Calculated properties

| Compound | Space group | Case | Functional | Remark | Electron effective mass [m₀] |
|---|---|---|---|---|---|
| Cs2MnVS4 | Fddd | - | r2SCAN+rVV10 | - | 2.60 |
| YTiNbO6 | P-31c | - | r²SCAN | - | 4.80 |
| LiSr2NH2 | Pnma | - | r²SCAN | - | 2.00 |
| Ba2Y2AgAuSe2Te4 | Amm2 | - | HSE | - | 0.51 |
| C4H16B5NO11 | P1 | (001) biaxial strain, ε = -1.5% | PBEsol+D3 | - | 0.73 |
| RuSbTe | P2_1 | - | r²SCAN | - | 1.70 |
| sodium hexachlorozirconate(IV) | R-3 | - | HSEsol | doubtful | 3.21 |
| C11H11FN2OS | P-1 | - | r2SCAN+rVV10 | - | 4.70 |
| tetrafluorogermane | C2/c | - | r2SCAN+D3(BJ) | - | 0.71 |
| Ba2AgSbO6 | I4/m | +2.4% uniaxial deformation along [001] | HLE17 | doubtful | 2.44 |
| YAlCO | P6_3mc | - | r²SCAN | - | 0.49 |
| Tl2SrBr4 | C2/m | - | r2SCAN+rVV10 | - | 0.72 |